Calculated properties

HfCN2F2 [P4/mmm, tetragonal] by r²SCANh -> net spin moment 0.00 μB per atom
HfSeTe [P-3m1, trigonal], free-standing 2D crystal, thickness of 3 layers by r²SCAN+rVV10 -> surface IP 4.94 eV
CdAg2O4 [I4_1/a, tetragonal], at 300 kelvin by DFT-r2SCAN -> a-axis phonon thermal conductivity κ_ph 6.6 W m-1 K-1, b-axis lattice thermal conductivity 6.6 W m-1 K-1, lattice thermal conductivity κ_l in the c direction 6.2 W m-1 K-1
NpCdRa2O6 [Fm-3m, cubic] by DFT-r2SCAN -> net spin moment 0.00 μB per atom
Mo2WTaN4 [C2, monoclinic], neutral N-site vacancy (V_N) (next to 3 Mo, 1 Ta and 2 W), simulation box of 24 atoms by DFT-r2SCAN -> DOS near E_F (about ±0.4 eV) 0.376 states/eV per atom
Co2Y2Te [P-6m2, hexagonal] by HSEsol -> calculated band gap 0.00 eV
ReHfB4 [Pbam, orthorhombic] by r²SCAN, with independent particles -> film extinction coefficient at 193 nm 1.99, film refractive index at 193 nm 2.28, thickness for OD 3 at 193 nm 52 nm
Ac4SiP2Se [P4/mmm, tetragonal] by r²SCAN+rVV10 -> calculated band gap 0.00 eV
V2SiO4 [Pnma, orthorhombic] by r²SCAN+U -> vibrational free energy F_vib at T = 50 K 82 meV atom⁻¹, vibrational free energy F_vib at T = 100 K 82 meV atom⁻¹, vibrational free energy F_vib at T = 200 K 76 meV atom⁻¹, vibrational free energy F_vib at T = 298 K 64 meV atom⁻¹, vibrational free energy F_vib at T = 600 K -7 meV atom⁻¹, vibrational free energy F_vib at T = 1000 K -153 meV atom⁻¹
BaMg3C4O12 [R32, rhombohedral], Ba-site vacancy (V_Ba) by DFT-HSE06 (remark: further charges may be stable) -> (-/2-) charge transition level above the VBM 0.91 eV, (-/2-) charge transition level below the CBM 5.90 eV
SiSeS [P2_1/c, monoclinic], Si-site P (P_Si) by r²SCAN+rVV10 with HSE06 band edges -> unpaired electron number in the q = +1 state 0.00, unpaired electron number in the q = 0 state 1, unpaired electron number in the q = -1 state 0.00
PuNi3-type ThFe3 [R-3m] by r²SCAN + spin-orbit coupling -> magnetic hardness parameter κ 0.95, theoretical limit of the magnetic energy product (BH)_max 269 kJ/m³, spin magnetization μ₀M 1.16 T; vs lab value: saturation moment per atom = 1.03 μB (PuNi3 type, 0 K)